Computed values

According to r2SCAN meta-GGA, Hf2TiNi2 (space group Immm, #71) has a Vzz at the Hf nucleus of -3.56 ×10²¹ V/m², an EFG asymmetry (Hf) of 0.83, a modulus of the hafnium nuclear quadrupole coupling e²Qq/h of 290 MHz, a highest Hf NQR frequency of 57.5 MHz, a Vzz at the Ti nucleus of 2.06 ×10²¹ V/m² and an EFG asymmetry (Ti) of 0.29.
At the r2SCAN+rVV10 with HSE06 band edges level, Fm-3m SnTe(110) on an I-42d AgAlTe2(101) substrate shows a VBO (film relative to the substrate) of 0.968 eV and a CBO (film relative to the substrate) of -0.740 eV.
According to r2SCAN meta-GGA, HfAg2Zn9 (space group R-3m) has a reflectivity at 450 nm of 59 %, a reflectivity at 550 nm of 58 %, a reflectivity at 633 nm of 58 % and a reflectivity at 650 nm of 58 %.
According to r2SCAN+U, olivine LiNiAsO4 has a maximum local spin magnetic moment μ_spin within a sphere of 1.72 μB and an energy difference E_non-AM − EAM between the most stable non-altermagnetic and altermagnetic orders of -3.9 meV per magnetic atom.
According to r2SCAN+U, orthorhombic vanadium(III) phosphate (space group Cmcm, #63) has a shear modulus of elasticity of 69 GPa and an E of 173 GPa.
At the HSE06 hybrid DFT level, Na2Pt(OH)6 (sodium hexahydroxyplatinate) (space group R-3, #148) shows a calculated Eg (direct) of 4.42 eV and a calculated energy gap including spin-orbit interaction of 4.27 eV.
According to HSE06 with spin–orbit coupling, LaIrGe3 (space group I4mm) has a thermoelectric power of the undoped crystal at room temperature of 1 μV/K, a thermoelectric power of the undoped crystal at 600 K of 2 μV/K and a thermoelectric power of the undoped crystal at 900 K of 2 μV/K.
According to r2SCAN with spin–orbit coupling, electrons in the conduction band of HgBeSe2 (space group I-42d, #122) has a S at carrier concentration 1e+18 cm⁻³ and T = 300 K of -253 μV/K, a S at carrier concentration 1e+19 cm⁻³ and T = 300 K of -95 μV/K and a S at carrier concentration 1e+20 cm⁻³ and T = 300 K of -27 μV/K.